At the PBE level, AgBiCrMoO8 (I-4) shows a volume of the conventional unit cell of 324.1 Å³ and a number of atoms in the cell of 24.

At the optB88-vdW level, Au1 O2 Rh1 (No. 194) shows a cell volume V of 103.9 Å³ and a number of formula units Z of 2.

At the PBEsol level, TiW2CrN4 (P-6m2) shows a volume of the unit cell of 75.61 Å³ and a number of formula units Z of 1.

According to PBE, Na3LiBr4 (P-43m) has a cell volume V (8 atoms) of 266.7 Å³.

According to vdW-DF-C09, Li10ZnAgCu2 (C2) has a unit-cell volume (Z = 2) of 422.1 Å³.

According to r²SCAN, C2 Hf1 Ta2 Zn1 (No. 194) has a unit cell volume of 164.5 Å³ and a number of formula units Z of 2.

At the MEAM (force field) level, Al5 Ni4 (No. 139) shows a conventional cell volume of 231.1 Å³ and a number of atoms in the cell of 18.

At the r²SCAN level, Ti2TaPd (P4/mmm) shows a cell volume V of 65.57 Å³, a number of atoms in the cell of 4 and a volume per atom of 16.39 Å³.

At the HSE06 level, Cd3Zn2Te5 (I-4m2) shows a volume of the unit cell of 654.1 Å³ and a number of formula units Z of 2.

According to r²SCAN, O16 Rb4 Si4 Ti3 (No. 160) has a unit cell volume (hexagonal axes) of 1328 Å³ and a number of atoms in the cell of 81.

According to LDA, Ge3 Si5 (No. 215) has a volume of the conventional unit cell of 165.0 Å³ and a number of formula units Z of 1.

At the EAM (force field) level, CuPt-type PtAg shows a conventional cell volume (hexagonal axes, 6 atoms) of 91.87 Å³.